When Li2SrZnF6 [R3] is calculated with hybrid DFT (HSE06), the theoretical minimum direct band gap is 7.92 eV and the theoretical band gap including spin-orbit coupling is 7.85 eV. When B3 AlSb is calculated with DFT (r2SCAN), the aa component of the lattice thermal conductivity tensor at 300 K (BTE with r2SCAN force constants) is 61.27 W m-1 K-1, the b-axis lattice thermal conductivity at 300 K from the Boltzmann transport equation with r2SCAN is 61.27 W m-1 K-1, the lattice contribution to the c-axis thermal conductivity at 300 K from Boltzmann transport theory at the r2SCAN level is 61.27 W m-1 K-1, the phonon MFP at 50% of cumulative κL at 300 K from the Boltzmann transport equation with r2SCAN is 344.5 nm, the average lattice thermal conductivity κL at 300 K without isotope scattering (Boltzmann transport equation, r2SCAN) is 64.79 W m-1 K-1 and the 4ph scattering rate Γ_4ph normalised by the total rate for heat-carrying modes at 300 K (BTE with r2SCAN force constants) is 23.7 %. When it is measured, the thermal conductivity is 0.56 W/(cm K) and the thermal conductivity is 56 W/(m K) (zincblende, polycrystal, 300 K, large grain).